formula & space group & method & result \\
\hline
Co$_{2}$ZnIn & Pmmm & DFT-r2SCAN & E_above_hull 180 meV per atom; atomization energy per atom 3.19 eV per atom; total DOS at the Fermi energy 0.36 per eV per atom; Sommerfeld constant without mass enhancement 3.40 mJ/(mol K²); ρ$_{calc}$ 8.77 g/cm^3 \\
LiBa$_{4}$CuO$_{4}$(CO$_{3}$)$_{2}$ & I$\bar{4}$2m & DFT-r2SCAN & C$_{V}$,m at 50 K 88 J/(mol K); C$_{V}$,m at 100 K 189 J/(mol K); C$_{V}$,m at 200 K 284 J/(mol K); C$_{V}$,m at 298 K 333 J/(mol K); C$_{V}$,m at 600 K 400 J/(mol K); C$_{V}$,m at 1000 K 428 J/(mol K) \\